DFT results

FeI2 (space group C2/m) was studied in r2SCAN+U+rVV10, where its unit-cell volume equals 194.0 Å³ and its number of formula units Z equals 2. Within MACE-MPA-0 (machine-learned potential), zinc-blende GaSb is found to have a unit cell volume of 238.7 Å³, a number of formula units Z of 4 and a volume per atom of 29.84 Å³. TiTa3C3 (space group R3m) was studied in DFT-LDA, where its volume of the conventional unit cell (hexagonal axes, Z = 3) equals 243.5 Å³ and its volume per atom equals 11.60 Å³. BeAl7Ta16O48 (space group #65) was studied in r²SCAN, where its volume of the conventional unit cell equals 1534 Å³ and its number of atoms in the cell equals 144. TaC (space group #160) was studied in r²SCAN, where its unit cell volume (hexagonal axes) equals 918.7 Å³ and its number of atoms in the cell equals 66. CaIn2S4 (space group #160) was studied in rev-vdW-DF2, where its volume of the conventional unit cell (hexagonal axes, 21 atoms) equals 541.4 Å³. Within AM05+U, BeZn3S4 (space group #215) is found to have a unit cell volume (Z = 1) of 138.9 Å³. Ge2Sc2Te5 (space group #8) was studied in GGA-PBE, where its unit-cell volume equals 531.0 Å³ and its number of formula units Z equals 2.